Simulation summary

Q: What does r2SCAN+rVV10 give for La–Sr–O glass (25.3 at.% La, 18.3 at.% Sr and 56.3 at.% O) (remark: a learned potential made the glass; this method failed its lab check; its conductivities tend to be low)?
A: The Allen-Feldman thermal conductivity at 300 K is 0.700 W/(m K) and the thermal diffusivity at 300 K is 0.357 mm²/s.

Task: estimate the r2SCAN+rVV10 result for GeSe glass (atomic ratio Ge:Se = 27:73) (remark: a learned potential made the glass; this method failed its lab check; its conductivities tend to be low).
Answer: Allen-Feldman thermal conductivity at 300 K 0.140 W/(m K) and thermal diffusivity at 300 K 0.113 mm²/s

Q: What does r2SCAN+rVV10 give for amorphous Hf54Zr27Y10Si9 oxide (remark: a learned potential made the glass; this method failed its lab check; its conductivities tend to be low)?
A: The Allen-Feldman thermal conductivity at 300 K is 0.844 W/(m K) and the thermal diffusivity at 300 K is 0.342 mm²/s.

Task: estimate the r2SCAN+rVV10 result for Al–Y–O glass (21.2 at.% Al, 18.8 at.% Y and 60 at.% O) (remark: a learned potential made the glass; this method failed its lab check; its conductivities tend to be low).
Answer: Allen-Feldman thermal conductivity at 300 K 0.966 W/(m K) and thermal diffusivity at 300 K 0.412 mm²/s

Task: estimate the r2SCAN+rVV10 result for amorphous Si67N33 at 2.723 g/cm³ (remark: a learned potential made the glass; this method failed its lab check; its conductivities tend to be low).
Answer: Allen-Feldman thermal conductivity at 300 K 0.914 W/(m K) and thermal diffusivity at 300 K 0.472 mm²/s

Q: What does r2SCAN+rVV10 give for Si–Na–Li–O glass (25.5 at.% Si, 8.2 at.% Na, 7.4 at.% Li and 58.8 at.% O) (remark: a learned potential made the glass; this method failed its lab check; its conductivities tend to be low)?
A: The Allen-Feldman thermal conductivity at 300 K is 0.855 W/(m K) and the thermal diffusivity at 300 K is 0.438 mm²/s.

Q: What does r2SCAN+rVV10 give for amorphous Si78B22 oxynitride with 70% N (remark: a learned potential made the glass; this method failed its lab check; its conductivities tend to be low)?
A: The Allen-Feldman thermal conductivity at 300 K is 1.22 W/(m K) and the thermal diffusivity at 300 K is 0.614 mm²/s.

Task: estimate the r2SCAN+rVV10 result for Si–Al–Ti–B–O glass (14.3 at.% Si, 11.1 at.% Al, 6.8 at.% Ti, 3.6 at.% B and 64.2 at.% O) (remark: a learned potential made the glass; this method failed its lab check; its conductivities tend to be low).
Answer: Allen-Feldman thermal conductivity at 300 K 0.950 W/(m K) and thermal diffusivity at 300 K 0.470 mm²/s

Q: What does r2SCAN+rVV10 give for Hf–Si–Nb–Y–O glass (11.8 at.% Hf, 8.6 at.% Si, 7.6 at.% Nb, 4.9 at.% Y and 67.1 at.% O) (remark: a learned potential made the glass; this method failed its lab check; its conductivities tend to be low)?
A: The Allen-Feldman thermal conductivity at 300 K is 0.721 W/(m K) and the thermal diffusivity at 300 K is 0.317 mm²/s.

Task: estimate the r2SCAN+rVV10 result for Nb–Ti–Ta–O glass (17.2 at.% Nb, 11.2 at.% Ti, 1.8 at.% Ta and 69.8 at.% O) (remark: a learned potential made the glass; this method failed its lab check; its conductivities tend to be low).
Answer: Allen-Feldman thermal conductivity at 300 K 0.905 W/(m K) and thermal diffusivity at 300 K 0.387 mm²/s

Q: What does r2SCAN+rVV10 give for Si–B–Al–O glass (22.1 at.% Si, 11 at.% B, 2.5 at.% Al and 64.4 at.% O) (remark: a learned potential made the glass; this method failed its lab check; its conductivities tend to be low)?
A: The Allen-Feldman thermal conductivity at 300 K is 0.804 W/(m K) and the thermal diffusivity at 300 K is 0.478 mm²/s.

Q: What does r2SCAN+rVV10 give for Si–O–Ca glass (21.7 at.% Si, 60.8 at.% O and 17.5 at.% Ca) (remark: a learned potential made the glass; this method failed its lab check; its conductivities tend to be low)?
A: The Allen-Feldman thermal conductivity at 300 K is 0.821 W/(m K) and the thermal diffusivity at 300 K is 0.405 mm²/s.

Q: What does r2SCAN+rVV10 give for AsTeSe glass (atomic ratio As:Te:Se = 26:33:41) (remark: a learned potential made the glass; this method failed its lab check; its conductivities tend to be low)?
A: The Allen-Feldman thermal conductivity at 300 K is 0.137 W/(m K) and the thermal diffusivity at 300 K is 0.110 mm²/s.

Q: What does r2SCAN+rVV10 give for In–Al–Sn–Ga–O glass (28.7 at.% In, 5.1 at.% Al, 3.1 at.% Sn, 2.4 at.% Ga and 60.6 at.% O) (remark: a learned potential made the glass; this method failed its lab check; its conductivities tend to be low)?
A: The Allen-Feldman thermal conductivity at 300 K is 0.774 W/(m K) and the thermal diffusivity at 300 K is 0.312 mm²/s.

Q: What does r2SCAN+rVV10 give for SiAsTeS glass (atomic ratio Si:As:Te:S = 14:9:71:6) (remark: a learned potential made the glass; this method failed its lab check; its conductivities tend to be low)?
A: The Allen-Feldman thermal conductivity at 300 K is 0.116 W/(m K) and the thermal diffusivity at 300 K is 0.102 mm²/s.

Task: estimate the r2SCAN+rVV10 result for GeAsSe glass (atomic ratio Ge:As:Se = 40:26:34) (remark: a learned potential made the glass; this method failed its lab check; its conductivities tend to be low).
Answer: Allen-Feldman thermal conductivity at 300 K 0.204 W/(m K) and thermal diffusivity at 300 K 0.137 mm²/s

Q: What does r2SCAN+rVV10 give for amorphous Ta76Bi24 oxide (remark: a learned potential made the glass; this method failed its lab check; its conductivities tend to be low)?
A: The Allen-Feldman thermal conductivity at 300 K is 0.598 W/(m K) and the thermal diffusivity at 300 K is 0.280 mm²/s.

Task: estimate the r2SCAN+rVV10 result for Zr–Hf–Nb–Al–O glass (11.8 at.% Zr, 8.6 at.% Hf, 7.6 at.% Nb, 4.9 at.% Al and 67.1 at.% O) (remark: a learned potential made the glass; this method failed its lab check; its conductivities tend to be low).
Answer: Allen-Feldman thermal conductivity at 300 K 0.919 W/(m K) and thermal diffusivity at 300 K 0.371 mm²/s

Q: What does r2SCAN+rVV10 give for B:H glass (70 at.% B and 30 at.% H, 2.133 g/cc) (remark: a learned potential made the glass; the glass is under strong stress; the alloy has partly unmixed; this method failed its lab check; its conductivities tend to be low)?
A: The Allen-Feldman thermal conductivity at 300 K is 1.13 W/(m K) and the thermal diffusivity at 300 K is 0.442 mm²/s.

Q: What does r2SCAN+rVV10 give for GeSiTeSe glass (atomic ratio Ge:Si:Te:Se = 25:8:14:53) (remark: a learned potential made the glass; this method failed its lab check; its conductivities tend to be low)?
A: The Allen-Feldman thermal conductivity at 300 K is 0.142 W/(m K) and the thermal diffusivity at 300 K is 0.114 mm²/s.

Task: estimate the r2SCAN+rVV10 result for amorphous Ti37Si33Nb30 oxide (remark: a learned potential made the glass; this method failed its lab check; its conductivities tend to be low).
Answer: Allen-Feldman thermal conductivity at 300 K 0.848 W/(m K) and thermal diffusivity at 300 K 0.405 mm²/s

Q: What does r2SCAN+rVV10 give for AsSe glass (atomic ratio As:Se = 35:65) (remark: a learned potential made the glass; this method failed its lab check; its conductivities tend to be low)?
A: The Allen-Feldman thermal conductivity at 300 K is 0.155 W/(m K) and the thermal diffusivity at 300 K is 0.115 mm²/s.

Task: estimate the r2SCAN+rVV10 result for Bi–W–Te–O glass (14.5 at.% Bi, 12.6 at.% W, 4.4 at.% Te and 68.5 at.% O) (remark: a learned potential made the glass; this method failed its lab check; its conductivities tend to be low).
Answer: Allen-Feldman thermal conductivity at 300 K 0.423 W/(m K) and thermal diffusivity at 300 K 0.219 mm²/s

Q: What does r2SCAN+rVV10 give for Hf–Ta–Ge–O glass (12.9 at.% Hf, 11.6 at.% Ta, 6.9 at.% Ge and 68.6 at.% O) (remark: a learned potential made the glass; this method failed its lab check; its conductivities tend to be low)?
A: The Allen-Feldman thermal conductivity at 300 K is 0.692 W/(m K) and the thermal diffusivity at 300 K is 0.301 mm²/s.

Task: estimate the r2SCAN+rVV10 result for Bi–Nb–Te–O glass (5.3 at.% Bi, 5 at.% Nb, 23 at.% Te and 66.6 at.% O) (remark: a learned potential made the glass; this method failed its lab check; its conductivities tend to be low).
Answer: Allen-Feldman thermal conductivity at 300 K 0.528 W/(m K) and thermal diffusivity at 300 K 0.255 mm²/s

Task: estimate the r2SCAN+rVV10 result for In–Sn–Zn–O glass (27 at.% In, 8.2 at.% Sn, 3.9 at.% Zn and 60.9 at.% O) (remark: a learned potential made the glass; this method failed its lab check; its conductivities tend to be low).
Answer: Allen-Feldman thermal conductivity at 300 K 0.785 W/(m K) and thermal diffusivity at 300 K 0.315 mm²/s

Q: What does r2SCAN+rVV10 give for Al–Ta–Ti–O glass (25.3 at.% Al, 8.7 at.% Ta, 2.2 at.% Ti and 63.9 at.% O) (remark: a learned potential made the glass; this method failed its lab check; its conductivities tend to be low)?
A: The Allen-Feldman thermal conductivity at 300 K is 1.03 W/(m K) and the thermal diffusivity at 300 K is 0.424 mm²/s.

Task: estimate the r2SCAN+rVV10 result for Si–B–Ge–Sr–O glass (18.7 at.% Si, 10.1 at.% B, 4.3 at.% Ge, 2.9 at.% Sr and 64 at.% O) (remark: a learned potential made the glass; this method failed its lab check; its conductivities tend to be low).
Answer: Allen-Feldman thermal conductivity at 300 K 0.671 W/(m K) and thermal diffusivity at 300 K 0.390 mm²/s

Q: What does r2SCAN+rVV10 give for Zn–Sn–O glass (24 at.% Zn, 17.4 at.% Sn and 58.7 at.% O) (remark: a learned potential made the glass; this method failed its lab check; its conductivities tend to be low)?
A: The Allen-Feldman thermal conductivity at 300 K is 0.817 W/(m K) and the thermal diffusivity at 300 K is 0.308 mm²/s.

Task: estimate the r2SCAN+rVV10 result for amorphous Si72Ca28 oxynitride with 17% N (remark: a learned potential made the glass; this method failed its lab check; its conductivities tend to be low).
Answer: Allen-Feldman thermal conductivity at 300 K 0.903 W/(m K) and thermal diffusivity at 300 K 0.470 mm²/s

Q: What does r2SCAN+rVV10 give for amorphous Si52Al30Y18 oxide (remark: a learned potential made the glass; this method failed its lab check; its conductivities tend to be low)?
A: The Allen-Feldman thermal conductivity at 300 K is 0.905 W/(m K) and the thermal diffusivity at 300 K is 0.436 mm²/s.

Q: What does r2SCAN+rVV10 give for Sn–In–W–O glass (19.4 at.% Sn, 6.5 at.% In, 6.5 at.% W and 67.7 at.% O) (remark: a learned potential made the glass; this method failed its lab check; its conductivities tend to be low)?
A: The Allen-Feldman thermal conductivity at 300 K is 0.700 W/(m K) and the thermal diffusivity at 300 K is 0.294 mm²/s.